Compound, Space group, Theory, Result
triclinic Fe7Sb10O18Cl8, P-1, r²SCAN+U+rVV10, mh* (17° from b*) 35 m_0
hexagonal Ba2InAlO5, P63/mmc, r2SCAN meta-GGA, hole effective mass mh* in the (001) plane 2.4 m_0
Cs2TaI2Cl4, I4/mmm, r²SCAN+rVV10, hole effective mass mh* in the (001) plane 1.5 m_0; effective hole mass along the crystallographic c axis 1.3 m_0
infinite-layer CaCuO2, -, r2SCAN meta-GGA, hole effective mass mh* in the (001) plane 0.30 m_0
SrHfN2, P4/nmm, r2SCAN meta-GGA, hole effective mass mh* in the (001) plane 0.48 m_0; effective hole mass along the crystallographic c axis 10 m_0
monoclinic LiCdCl3, P21/m, r²SCAN+rVV10, hole effective mass at 21 degrees from the crystallographic a direction 2.4 m_0; mh* along b 4.0 m_0; effective mass of holes at an angle of 8° to [101] 5.0 m_0
trigonal W3MoTe4Se4, P3m1, r²SCAN+rVV10, hole effective mass mh* in the (001) plane 0.55 m_0
Cs2CdH2Br6, C2/m, r²SCAN+rVV10, mh* along b 0.53 m_0; hole effective mass at 6 degrees from the crystallographic c direction 3.2 m_0; hole effective mass at 6° from the normal to the bc plane 33 m_0